Calculated properties

| Crystal | Space group | Method | Result |
|---|---|---|---|
| monoclinic Ge<sub>2</sub>SiN<sub>4</sub> | Pm | DFT (PBE) | unit cell volume 170.8 Å³; number of formula units Z 2 |
| tetragonal MnRh<sub>4</sub> | I4/m | r2SCAN meta-GGA | conventional cell volume (Z = 2) 137.3 Å³ |